Computed values

Ca2TiWO6 (P21/c) by r2SCANh → cell volume (20 atoms) 229.4 Å³, volume per atom 11.47 Å³
rhombohedral perovskite AlBiO3 by PBE+D3(BJ) → cell volume (hexagonal axes) 332.5 Å³, number of formula units Z 6, volume per atom 11.08 Å³
Ba2ThSn2P4 (P-3m1) by r2SCAN+rVV10 → cell volume (9 atoms) 255.6 Å³
TiTa3C4 (Pm-3m) by r2SCAN → cell volume 87.12 Å³, number of atoms in the cell 8
Ac9BaGe2Se8 (P4/nmm, no. 129) by r2SCAN → cell volume 1311 Å³, number of atoms in the cell 40
N3Sc2Y (Cmcm, no. 63) by HISS+SOC → cell volume 297.4 Å³, number of atoms in the cell 24
F6GeLiRb (P312, no. 149) by PBEsol+U → cell volume 139.9 Å³, number of atoms in the cell 9
As3B4N (R3m, no. 160) by MACE-MPA-0 (machine-learned potential) → cell volume (hexagonal axes, 24 atoms) 293.3 Å³
α-CoNaO4P by r2SCAN+U → cell volume (Z = 4) 301.6 Å³
AgAsCaS4 (I-4, no. 82) by HSE06 → cell volume (Z = 2) 397.2 Å³, volume per atom 28.37 Å³
CuLa4Mg (P4/mmm, no. 123) by PET-MAD-S 1.6 (machine-learned potential) (remark: doubtful: it relaxed to a cell whose proportions differ from the given one's by over 8%) → cell volume (6 atoms) 183.8 Å³, volume per atom 30.64 Å³
face-centered cubic Pd by TPSS → cell volume (4 atoms) 59.56 Å³
AgBaZn6 (P4/mmm, no. 123) by PET-OMAD-S (machine-learned potential) → cell volume 158.4 Å³, number of formula units Z 1, volume per atom 19.81 Å³
Al2Te3 (I41md, no. 109) by WC → cell volume 692.1 Å³, number of formula units Z 4
B10C4Sc5 (P2/m, no. 10) by r2SCAN → cell volume (Z = 1) 183.3 Å³
RhV (Cmmm, no. 65) by HISS → cell volume (8 atoms) 104.9 Å³